r2SCAN predicts that PbCuTe2 [P4/mmm] has a unit cell volume (Z = 1) of 112.5 Å³.

r2SCANh predicts that zinc metasilicate ilmenite has a unit cell volume (hexagonal axes) of 266.7 Å³ and a number of formula units Z of 6.

PBEsol predicts that monoclinic Ga$_5$Tl$_3$C$_6$ [Pm] has a unit cell volume of 214.1 Å³ and a number of formula units Z of 1.

r2SCAN+rVV10 predicts that rhombohedral InAsO$_3$ [R3m] has a unit cell volume (hexagonal axes) of 230.5 Å³ and a number of atoms in the cell of 15.